DFT results

r²SCAN gives LaPdAsO (P4/nmm) an interband ε2 (3 eV) of 11 and an interband ε2 (5 eV) of 4.7.
r2SCAN+rVV10 gives La4Bi2AsP (P2/m) an interband ε2 (0.5 eV) of 8.6, an interband ε2 (0.75 eV) of 12, an interband ε2 (1 eV) of 12, an interband ε2 (1.25 eV) of 11, an interband ε2 (1.5 eV) of 11 and an interband ε2 (2 eV) of 7.1.
r²SCAN gives Y2HfPd9 (P4/mmm) an interband ε2 (3 eV) of 22 and an interband ε2 (5 eV) of 9.6.
r²SCAN gives CaZn3Al2 (P6/mmm) an interband ε2 (3 eV) of 15 and an interband ε2 (5 eV) of 4.7.
r²SCAN predicts that Ag5Sb (P-62m) has an interband ε2 (0.5 eV) of 52, an interband ε2 (0.75 eV) of 20, an interband ε2 (1 eV) of 14, an interband ε2 (1.25 eV) of 22, an interband ε2 (1.5 eV) of 28 and an interband ε2 (2 eV) of 25.
r²SCAN predicts that Sc6CoIn2 (P-62m) has an interband ε2 (3 eV) of 12 and an interband ε2 (5 eV) of 6.2.
r²SCAN predicts that V8N (P42/mnm) has an interband ε2 (0.5 eV) of 82, an interband ε2 (0.75 eV) of 46, an interband ε2 (1 eV) of 40, an interband ε2 (1.25 eV) of 36, an interband ε2 (1.5 eV) of 33 and an interband ε2 (2 eV) of 24.
r²SCAN gives PbFCl-type EuOCl an interband ε2 (3 eV) of 0.68 and an interband ε2 (5 eV) of 0.12.
r²SCAN gives Sc6Pd5 (Cmmm) an interband ε2 (0.5 eV) of 72, an interband ε2 (0.75 eV) of 47, an interband ε2 (1 eV) of 31, an interband ε2 (1.25 eV) of 22, an interband ε2 (1.5 eV) of 13 and an interband ε2 (2 eV) of 7.2.
r²SCAN predicts that Ba2AgTl3 (Cm) has an interband ε2 (0.5 eV) of 41, an interband ε2 (0.75 eV) of 35, an interband ε2 (1 eV) of 33, an interband ε2 (1.25 eV) of 29, an interband ε2 (1.5 eV) of 27 and an interband ε2 (2 eV) of 19.
r²SCAN gives ZrCrP (I4/mmm) an interband ε2 (3 eV) of 15 and an interband ε2 (5 eV) of 12.
r²SCAN gives NiAu2Zn (Fm-3m) an interband ε2 (3 eV) of 9.7 and an interband ε2 (5 eV) of 7.3.
r²SCAN gives Sr2Ni3P3 (Immm) an interband ε2 (3 eV) of 7.0 and an interband ε2 (5 eV) of 7.2.
r²SCAN predicts that Ca3PtSi3 (C2/m) has an interband ε2 (3 eV) of 12 and an interband ε2 (5 eV) of 7.0.
r²SCAN gives ZrNbCr4 (F-43m) an interband ε2 (0.5 eV) of 17, an interband ε2 (0.75 eV) of 30, an interband ε2 (1 eV) of 34, an interband ε2 (1.25 eV) of 40, an interband ε2 (1.5 eV) of 46 and an interband ε2 (2 eV) of 48.
r²SCAN predicts that BaYPd2P2 (P-3m1) has an interband ε2 (0.5 eV) of 19, an interband ε2 (0.75 eV) of 14, an interband ε2 (1 eV) of 8.1, an interband ε2 (1.25 eV) of 6.9, an interband ε2 (1.5 eV) of 9.3 and an interband ε2 (2 eV) of 16.
r²SCAN gives Y3AlN2 (P63/mmc) an interband ε2 (3 eV) of 6.2 and an interband ε2 (5 eV) of 5.7.
r²SCAN gives DyIrGe2 (Immm) an interband ε2 (3 eV) of 14 and an interband ε2 (5 eV) of 11.
r²SCAN gives NiPt2 (P-3m1) an interband ε2 (3 eV) of 13 and an interband ε2 (5 eV) of 5.0.
r²SCAN gives FeCoAl12 (Amm2) an interband ε2 (3 eV) of 32 and an interband ε2 (5 eV) of 6.6.
r²SCAN predicts that Ti2Ni9Sn (P4/mmm) has an interband ε2 (3 eV) of 18 and an interband ε2 (5 eV) of 7.0.
r²SCAN gives Sr3Au2P4 (C2/m) an interband ε2 (0.5 eV) of 29, an interband ε2 (0.75 eV) of 13, an interband ε2 (1 eV) of 8.2, an interband ε2 (1.25 eV) of 7.8, an interband ε2 (1.5 eV) of 8.9 and an interband ε2 (2 eV) of 13.
r²SCAN predicts that Fe2Zn (I41/amd) has an interband ε2 (0.5 eV) of 78, an interband ε2 (0.75 eV) of 53, an interband ε2 (1 eV) of 47, an interband ε2 (1.25 eV) of 30, an interband ε2 (1.5 eV) of 24 and an interband ε2 (2 eV) of 20.
r²SCAN gives AuGeP2 (I-42d) an interband ε2 (3 eV) of 7.6 and an interband ε2 (5 eV) of 9.8.